Computed values

Zr3PtPdNiAl3 in #190 by PBEsol+DMFT -> electronic heat capacity coefficient γ 9.108 mJ/(mol K²)
CaNiPN(100) in #129, t_film = 7.2 Å by PBEsol+DMFT -> electronic heat capacity coefficient γ 3.140 mJ/(mol K²)
ilmenite-type CuVO3 in #148, element: Cu by r2SCAN, harmonic -> ratio of the lowest phonon gap's upper edge to its lower (1 if there is no gap) by r2SCAN 1.04, zero-point energy by r2SCAN 65.6 meV per atom, vibrational entropy at 298 K by r2SCAN 98.0 J/(mol K), mean frequency of Cu's vibrations by r2SCAN 141 cm⁻¹, mean force constant of Cu by r2SCAN 86 N/m, root-mean-square displacement of Cu along one axis at 0 K by r2SCAN 0.0462 Å
BiAsS3 in #62 by r2SCAN+rVV10 -> isochoric heat capacity (50 K) 40.0 J/(mol K), isochoric heat capacity (100 K) 78.5 J/(mol K), isochoric heat capacity (200 K) 108.5 J/(mol K), isochoric heat capacity (298 K) 117.0 J/(mol K), isochoric heat capacity (600 K) 122.5 J/(mol K), isochoric heat capacity (1000 K) 124.0 J/(mol K)
Ta6FeSb2 in P-62m by PBEsol+DMFT -> electronic heat capacity coefficient γ 12.834 mJ/(mol K²)
Zr3NiPt2ZnIn2 in #38 by r²SCAN -> energy above hull 0.0 meV/atom, cohesive energy 5.17 eV/atom, states at Fermi level 0.30 per eV per atom, unenhanced Sommerfeld coefficient 6.39 mJ/(mol K²), density 10.35 g/cm³, formation energy with spin-orbit coupling -0.797 eV/atom
ScRuPtIn in #216 by r²SCAN -> energy above hull 17 meV/atom, cohesive energy 5.35 eV/atom, states at Fermi level 0.14 per eV per atom, unenhanced Sommerfeld coefficient 1.32 mJ/(mol K²), density 11.33 g/cm³, formation energy with spin-orbit coupling -0.740 eV/atom
BaPt4Ge in #12 by r²SCAN -> energy above hull 101 meV/atom, cohesive energy 5.36 eV/atom, states at Fermi level 0.33 per eV per atom, unenhanced Sommerfeld coefficient 4.68 mJ/(mol K²), density 13.62 g/cm³, formation energy with spin-orbit coupling -0.548 eV/atom
Sr4Pt2Al3 in #12 by r²SCAN -> energy above hull 87 meV/atom, cohesive energy 3.90 eV/atom, states at Fermi level 0.41 per eV per atom, unenhanced Sommerfeld coefficient 8.73 mJ/(mol K²), density 5.44 g/cm³, formation energy with spin-orbit coupling -0.627 eV/atom
a-B0.5N0.5:H (10 at.% H, density 2.559 g/cm³) by r2SCAN+rVV10 (remark: a learned potential made the glass) -> vibrational entropy at 300 K 0.735 k_B per atom, zero-point energy 164 meV/atom
YbCuGa3 in #12 by r²SCAN -> energy above hull 7 meV/atom, cohesive energy 3.36 eV/atom, states at Fermi level 0.49 per eV per atom, unenhanced Sommerfeld coefficient 5.70 mJ/(mol K²), density 8.33 g/cm³, formation energy with spin-orbit coupling -0.476 eV/atom
CsOsNbO6 in #74 by r²SCAN -> energy above hull 15 meV/atom, cohesive energy 5.61 eV/atom, states at Fermi level 0.49 per eV per atom, unenhanced Sommerfeld coefficient 10.44 mJ/(mol K²), density 6.14 g/cm³, formation energy with spin-orbit coupling -2.032 eV/atom
CaTaAsO6 in #163 by r²SCAN -> vibrational entropy (50 K) 12.6 J/(mol K), vibrational entropy (100 K) 40.5 J/(mol K), vibrational entropy (200 K) 103.5 J/(mol K), vibrational entropy (298 K) 161.1 J/(mol K), vibrational entropy (600 K) 292.5 J/(mol K), vibrational entropy (1000 K) 400.5 J/(mol K)
Ca2Pt2GaSn3 in #8 by r²SCAN -> energy above hull 7 meV/atom, cohesive energy 4.31 eV/atom, states at Fermi level 0.34 per eV per atom, unenhanced Sommerfeld coefficient 6.40 mJ/(mol K²), density 8.48 g/cm³, formation energy with spin-orbit coupling -0.780 eV/atom
Hf3IrAl3Si2 in #189 by r²SCAN -> energy above hull 79 meV/atom, cohesive energy 5.91 eV/atom, states at Fermi level 0.60 per eV per atom, unenhanced Sommerfeld coefficient 12.78 mJ/(mol K²), density 9.69 g/cm³, formation energy with spin-orbit coupling -0.766 eV/atom
Pd4Ag3Au2 in C2/m by r²SCAN -> energy above hull 12 meV/atom, cohesive energy 3.63 eV/atom, states at Fermi level 0.33 per eV per atom, unenhanced Sommerfeld coefficient 6.93 mJ/(mol K²), density 13.02 g/cm³, formation energy with spin-orbit coupling -0.095 eV/atom
Ta3V2W in #65 by r²SCAN -> energy above hull 88 meV/atom, cohesive energy 6.90 eV/atom, states at Fermi level 0.87 per eV per atom, unenhanced Sommerfeld coefficient 12.30 mJ/(mol K²), density 14.02 g/cm³, formation energy with spin-orbit coupling -0.044 eV/atom
GaMoO3 in #15 by r2SCAN+U -> vibrational entropy (50 K) 5.5 J/(mol K), vibrational entropy (100 K) 22.0 J/(mol K), vibrational entropy (200 K) 60.5 J/(mol K), vibrational entropy (298 K) 94.0 J/(mol K), vibrational entropy (600 K) 167.5 J/(mol K), vibrational entropy (1000 K) 228.0 J/(mol K)
elpasolite Cs2KFeF6 by r2SCAN+U -> vibrational entropy (50 K) 50 J/(mol K), vibrational entropy (100 K) 129 J/(mol K), vibrational entropy (200 K) 251 J/(mol K), vibrational entropy (298 K) 336 J/(mol K), vibrational entropy (600 K) 501 J/(mol K), vibrational entropy (1000 K) 626 J/(mol K)
BaLaCuO2(BO3) in #100 by r²SCAN -> vibrational entropy (50 K) 16.2 J/(mol K), vibrational entropy (100 K) 58.5 J/(mol K), vibrational entropy (200 K) 138.6 J/(mol K), vibrational entropy (298 K) 201.6 J/(mol K), vibrational entropy (600 K) 333.9 J/(mol K), vibrational entropy (1000 K) 441.9 J/(mol K)
AuNiO2 in P63/mmc by PBEsol+DMFT -> electronic heat capacity coefficient γ 30.616 mJ/(mol K²)
Ba2Pt6AlGe in #12 by r²SCAN -> energy above hull 67 meV/atom, cohesive energy 5.37 eV/atom, states at Fermi level 0.34 per eV per atom, unenhanced Sommerfeld coefficient 7.9 mJ/(mol K²), density 11.71 g/cm³, formation energy with spin-orbit coupling -0.762 eV/atom
CuAl2:Co (3 Co_Cu per 8 Cu sites) by r²SCAN (remark: it fails the test of stability) -> volume change on forming from the elements -2.55 %, heat of formation -0.225 eV/atom, energy above competing phases 0.066 eV/atom
Th3B2C3 in #10 by r²SCAN -> energy above hull 4 meV/atom, cohesive energy 7.17 eV/atom, states at Fermi level 0.30 per eV per atom, unenhanced Sommerfeld coefficient 5.60 mJ/(mol K²), density 9.66 g/cm³, formation energy with spin-orbit coupling -0.543 eV/atom; vs experiment: density = 9.94 g/cm³ (from unit cell)
Sr2GaSn in #11 by r²SCAN -> energy above hull 38 meV/atom, cohesive energy 3.09 eV/atom, states at Fermi level 0.47 per eV per atom, unenhanced Sommerfeld coefficient 4.44 mJ/(mol K²), density 4.58 g/cm³, formation energy with spin-orbit coupling -0.672 eV/atom
D019 MoIr3(0001), t_film = 4.4 Å by PBEsol+DMFT -> electronic heat capacity coefficient γ 10.752 mJ/(mol K²)
ErSeI in #59 by r2SCAN+rVV10 -> isochoric heat capacity (50 K) 37.8 J/(mol K), isochoric heat capacity (100 K) 59.7 J/(mol K), isochoric heat capacity (200 K) 70.5 J/(mol K), isochoric heat capacity (298 K) 72.9 J/(mol K), isochoric heat capacity (600 K) 74.4 J/(mol K), isochoric heat capacity (1000 K) 74.7 J/(mol K)
CaYBiSe4 in #10 by r2SCAN+rVV10 -> isochoric heat capacity (50 K) 70.0 J/(mol K), isochoric heat capacity (100 K) 130.2 J/(mol K), isochoric heat capacity (200 K) 161.0 J/(mol K), isochoric heat capacity (298 K) 168.7 J/(mol K), isochoric heat capacity (600 K) 172.9 J/(mol K), isochoric heat capacity (1000 K) 174.3 J/(mol K)
ordered NiZr0.625Ti0.375 in #139 by PBEsol+DMFT -> electronic heat capacity coefficient γ 7.628 mJ/(mol K²)
Ca4N2S in #63 by r²SCAN -> vibrational entropy (50 K) 8.4 J/(mol K), vibrational entropy (100 K) 41.3 J/(mol K), vibrational entropy (200 K) 115.5 J/(mol K), vibrational entropy (298 K) 172.9 J/(mol K), vibrational entropy (600 K) 286.3 J/(mol K), vibrational entropy (1000 K) 373.8 J/(mol K)
La2Ir3PdAs4 in #115 by r²SCAN -> energy above hull 28 meV/atom, cohesive energy 5.41 eV/atom, states at Fermi level 0.50 per eV per atom, unenhanced Sommerfeld coefficient 11.9 mJ/(mol K²), density 11.02 g/cm³, formation energy with spin-orbit coupling -0.926 eV/atom
YCo2Zn10 in #69 by r²SCAN -> energy above hull 30 meV/atom, cohesive energy 2.37 eV/atom, states at Fermi level 0.32 per eV per atom, unenhanced Sommerfeld coefficient 9.8 mJ/(mol K²), density 7.57 g/cm³